Task: estimate the r2SCAN meta-GGA result for Ag3Au12Sb [P4/mmm].
Answer: colour CIELAB (L*) 85, colour CIELAB (a*) 7, colour CIELAB (b*) 11 and colour CIELAB (C*) 13

Task: estimate the r2SCAN meta-GGA result for Cr2PdAu6 [C2/m].
Answer: states at the Fermi level per eV per atom of its element (Cr 3d) 0.41, states at the Fermi level per eV per atom of its element (Pd 4d) 0.28 and states at the Fermi level per eV per atom of its element (Au 5d) 0.070

Task: estimate the r2SCAN with spin–orbit coupling result for pseudobrookite Sc2TiO5.
Answer: r2SCAN gap with the coupling 3.62 eV

Task: estimate the HSE06 hybrid DFT result for h-W2N3.
Answer: calculated band gap 0.00 eV